Computed values

Cd4Zn2Se3STe2 in C2 / SevenNet-l3i5 (machine-learned potential) / lowest zone-centre optic mode frequency (negative when imaginary) 34.30 1/cm
Sr2NaO2Br in R-3m / PBEsol / lowest zone-centre optic mode frequency (negative when imaginary) 37.79 1/cm / average electronic part of the relative permittivity 3.446 / mean long-wavelength refractive index 1.856 / extraordinary minus ordinary refractive index -0.068